First-principles data

compound & symmetry & method & remark & magnetic moment per atom [μB per atom] \\
\hline
NaCaAl4 & F-43m & r2SCAN meta-GGA & - & 0.00 \\
SrCd2I6 & P-31m & r2SCAN+rVV10 & - & 0.00 \\
CaRhH3 & Cmcm & r2SCAN meta-GGA & - & 0.00 \\
rhodium diarsenide & Pa-3 & GGA-PBE & - & 0.00 \\
Na2Pb2O5 & Cmcm & r2SCAN meta-GGA & - & 0.00 \\
RaLaCo2O5 & C2/m & r2SCAN+U & the magnetic order is undecided & 0.11 \\
Rb2Li3GaO4 & Ibam & r2SCAN meta-GGA & - & 0.00 \\
Cs2LiYSb2 & Ibam & r2SCAN meta-GGA & - & 0.00 \\